When ZnSnO2 [Imma] is calculated with r²SCAN+D3(BJ), the formation energy is -1.28 eV atom⁻¹. We ran HSE06 hybrid DFT on SbInO3 [R3c] and found that its formation energy is -1.43 eV atom⁻¹. When Zn2Sn3O8 [C2/m] is calculated with HSE06 hybrid DFT, the formation energy is -1.54 eV atom⁻¹. We ran r2SCAN meta-GGA on HfMoAl [Imma] and found that its formation energy is -0.35 eV atom⁻¹. We ran r²SCAN+SOC on YSc2Al6 [P6/mmm] and found that its formation energy is -0.51 eV atom⁻¹. When CePd2In [P6_3/mmc] is calculated with r2SCAN meta-GGA, the formation energy is -0.80 eV atom⁻¹. When ordered Hg0.25Zn0.75S [I-42m] is calculated with r2SCAN meta-GGA, the formation energy is -0.78 eV atom⁻¹. When Rb2LiTiCl6 [P-3m1] is calculated with DFT (PBEsol), the formation energy is -1.89 eV atom⁻¹. When RbK2TlBr6 [R3] is calculated with r²SCAN+rVV10, the formation energy is -1.40 eV atom⁻¹. When chalcopyrite silver aluminum ditelluride is calculated with PET-OMat-S (machine-learned potential), the formation energy is -0.37 eV atom⁻¹. When Ag2GaBSe4 [I-4] is calculated with r2SCAN meta-GGA, the formation energy is -0.33 eV atom⁻¹. We ran r2SCAN meta-GGA on Ge2PbC2 [Ima2] and found that its formation energy is 0.76 eV atom⁻¹. When Mg3PuZr2N6 [C2/m] is calculated with r2SCAN meta-GGA, the formation energy is -1.46 eV atom⁻¹. We ran r2SCAN meta-GGA on Ag3CrF6 [C2/c] and found that its formation energy is -1.97 eV atom⁻¹. We ran DFT (PBEsol) on InAl2NAs2 [P3m1] and found that its formation energy is -0.24 eV atom⁻¹. We ran PET-OMAD-S (machine-learned potential) on ZrNb2C2 [Immm] and found that its formation energy is -0.74 eV atom⁻¹. When CaIrIn2 [Cmcm] is calculated with r2SCAN meta-GGA, the formation energy is -0.56 eV atom⁻¹. We ran r2SCAN meta-GGA on Mo5Si2 [P1] and found that its formation energy is -0.30 eV atom⁻¹. When Nb3WSn2 [Amm2] is calculated with PET-OMat-S (machine-learned potential), the formation energy is 0.00 eV atom⁻¹. When Ca5PtAg4 [P4/mmm] is calculated with r2SCAN meta-GGA, the formation energy is -0.42 eV atom⁻¹. We ran r2SCAN meta-GGA on Tl2CuInF6 [Fm-3m] and found that its formation energy is -2.13 eV atom⁻¹. We ran r2SCAN meta-GGA on Sc4AsS2 [Cmcm] and found that its formation energy is -1.68 eV atom⁻¹. We ran r²SCAN+rVV10 on RbMg4As2P [P4/mmm] and found that its formation energy is -0.80 eV atom⁻¹. When SiP4H8 [P2_1/c] is calculated with r²SCAN+rVV10, the formation energy is -0.04 eV atom⁻¹.